Simulation summary

At the r2SCAN meta-GGA level, NbRuV (#129) shows a L* of 82, a redness (a*) of -2, a color parameter b* of -2 and a chroma (C*$_{ab}$) of 3.
At the r2SCAN meta-GGA level, Mn$_{2}$Si (#139) shows a L* of 77, a redness (a*) of 3, a color parameter b* of -2 and a chroma (C*$_{ab}$) of 4.
According to r2SCAN meta-GGA, Zr3NbN3 (Cmcm) has a L* of 78, a redness (a*) of 0.00, a color parameter b* of 3 and a chroma (C*$_{ab}$) of 3.
According to r2SCAN meta-GGA, Co$_{2}$NiRh (#51) has a L* of 85, a redness (a*) of 1, a color parameter b* of 0.00 and a chroma (C*$_{ab}$) of 1.
At the r2SCAN meta-GGA level, Sc4Sb3P (Cmmm) shows a L* of 69, a redness (a*) of 3, a color parameter b* of -6 and a chroma (C*$_{ab}$) of 7.
At the r2SCAN meta-GGA level, Cu2AgZn2 (C2/m) shows a L* of 89, a redness (a*) of 6, a color parameter b* of 22 and a chroma (C*$_{ab}$) of 23.
At the r2SCAN meta-GGA level, AlNi$_{5}$ (#65) shows a L* of 85, a redness (a*) of 0.00, a color parameter b* of 2 and a chroma (C*$_{ab}$) of 2.
According to r2SCAN+U, quadruple perovskite Cu$_{3}$Mn$_{4}$O$_{12}$Y has a L* of 58, a redness (a*) of 0.00, a color parameter b* of -2 and a chroma (C*$_{ab}$) of 2.
At the r2SCAN meta-GGA level, Y3RhIr2Zn2In (Amm2) shows a L* of 79, a redness (a*) of -1, a color parameter b* of 2 and a chroma (C*$_{ab}$) of 2.
According to r2SCAN meta-GGA, Y2NiIr3P4 (P-4m2) has a L* of 69, a redness (a*) of 5, a color parameter b* of -1 and a chroma (C*$_{ab}$) of 5.
According to r2SCAN meta-GGA, Sr2Au4Zn3Si (P-4m2) has a L* of 87, a redness (a*) of -2, a color parameter b* of 0.00 and a chroma (C*$_{ab}$) of 2.
At the r2SCAN+rVV10 level, LaMo6Te8 (R-3) shows a L* of 72, a redness (a*) of -2, a color parameter b* of -1 and a chroma (C*$_{ab}$) of 3.
According to r2SCAN meta-GGA, AgAsPd$_{2}$ (#63) has a L* of 78, a redness (a*) of 1, a color parameter b* of 8 and a chroma (C*$_{ab}$) of 8.
According to r2SCAN meta-GGA, Ag$_{2}$SnY$_{2}$ (#127) has a L* of 78, a redness (a*) of 2, a color parameter b* of 0.00 and a chroma (C*$_{ab}$) of 2.
At the r2SCAN meta-GGA level, La$_{3}$Ni$_{2}$PtRh$_{6}$ (#166) shows a L* of 82, a redness (a*) of 3, a color parameter b* of 4 and a chroma (C*$_{ab}$) of 5.
At the r2SCAN meta-GGA level, Zr6RuRh5 (Cmmm) shows a L* of 71, a redness (a*) of 6, a color parameter b* of 3 and a chroma (C*$_{ab}$) of 7.
According to r2SCAN meta-GGA, GaIr$_{3}$ (#44) has a L* of 82, a redness (a*) of 2, a color parameter b* of -1 and a chroma (C*$_{ab}$) of 2.
At the r2SCAN meta-GGA level, Ba$_{6}$F$_{3}$N$_{2}$O (#12) shows a L* of 41, a redness (a*) of -3, a color parameter b* of -6 and a chroma (C*$_{ab}$) of 6.
According to r2SCAN meta-GGA, Au$_{2}$Ge$_{2}$LaSr (#44) has a L* of 73, a redness (a*) of 2, a color parameter b* of 10 and a chroma (C*$_{ab}$) of 11.
According to r2SCAN meta-GGA, Au$_{2}$In$_{3}$Mg$_{8}$ (#65) has a L* of 87, a redness (a*) of 4, a color parameter b* of 3 and a chroma (C*$_{ab}$) of 5.
At the r2SCAN meta-GGA level, Au$_{8}$Mg$_{2}$Pd (#12) shows a L* of 84, a redness (a*) of 2, a color parameter b* of 15 and a chroma (C*$_{ab}$) of 15.
According to r2SCAN meta-GGA, Bi$_{2}$CaPd$_{6}$ (#164) has a L* of 78, a redness (a*) of 3, a color parameter b* of 6 and a chroma (C*$_{ab}$) of 7.
At the r2SCAN meta-GGA level, CuNiS$_{2}$ (#122) shows a L* of 83, a redness (a*) of -2, a color parameter b* of 38 and a chroma (C*$_{ab}$) of 38.
According to r2SCAN meta-GGA, AuScZn$_{2}$ (#216) has a L* of 75, a redness (a*) of 9, a color parameter b* of 5 and a chroma (C*$_{ab}$) of 10.
According to r2SCAN meta-GGA, CoInLa$_{3}$ (#194) has a L* of 78, a redness (a*) of 3, a color parameter b* of -2 and a chroma (C*$_{ab}$) of 4.
According to r2SCAN meta-GGA, Hf$_{2}$Mg$_{3}$Sc$_{2}$ (#65) has a L* of 83, a redness (a*) of 1, a color parameter b* of 3 and a chroma (C*$_{ab}$) of 4.
At the r2SCAN meta-GGA level, In$_{3}$La$_{3}$RhSi$_{2}$ (#189) shows a L* of 76, a redness (a*) of 3, a color parameter b* of 0.00 and a chroma (C*$_{ab}$) of 3.
According to r2SCAN meta-GGA, Ag$_{4}$ScSn (#191) has a L* of 80, a redness (a*) of -2, a color parameter b* of 6 and a chroma (C*$_{ab}$) of 6.
According to r2SCAN meta-GGA, Cr$_{3}$MnNb$_{2}$ (#166) has a L* of 82, a redness (a*) of 0.00, a color parameter b* of 0.00 and a chroma (C*$_{ab}$) of 1.
According to r2SCAN meta-GGA, GaLaZn (#194) has a L* of 75, a redness (a*) of 3, a color parameter b* of -1 and a chroma (C*$_{ab}$) of 3.
According to r2SCAN meta-GGA, SrCaInN (Cmcm) has a L* of 68, a redness (a*) of -1, a color parameter b* of -2 and a chroma (C*$_{ab}$) of 2.
At the r2SCAN meta-GGA level, Al$_{2}$MgPt$_{4}$Y (#166) shows a L* of 86, a redness (a*) of -3, a color parameter b* of 9 and a chroma (C*$_{ab}$) of 9.